DFT results

- Ge1 O6 Sr1 Te1 in P312, #149, calculated at 300 K: r²SCAN lattice thermal conductivity within one 100 nm grain (a) 8.3 W/(m K), lattice thermal conductivity within one 100 nm grain (b) 8.3 W/(m K), lattice thermal conductivity within one 100 nm grain (c) 3.5 W/(m K)
- Sr2AlGeP in P21/m, at 300 K: r2SCAN+rVV10 lattice thermal conductivity within one 100 nm grain (a) 1.2 W/(m K), lattice thermal conductivity within one 100 nm grain (b) 3.4 W/(m K), lattice thermal conductivity within one 100 nm grain (c) 1.1 W/(m K)